{"formula": "GeV2N4", "sg": "No. 227", "case": "double counting: fixed, bands: pbesol, kelvin: 600", "xc": "PBEsol+DMFT at 600 K with a fixed double counting", "spectral weight on magnetic ions normalised to the total at the poorer edge of the DMFT energy gap, assigned 0 if there is no gap or a broad band sets it [%]": 0.00}
{"formula": "Cr2Co4P3", "sg": "No. 6", "case": "double counting: fixed, bands: r2scan, kelvin: 600", "xc": "r2SCAN+DMFT at 600 K with a fixed double counting", "spectral weight on magnetic ions normalised to the total at the poorer edge of the DMFT energy gap, assigned 0 if there is no gap or a broad band sets it [%]": 0.00}